Calculated properties

C13H10N2O8 (#2); HSE; calculated band gap 3.91 eV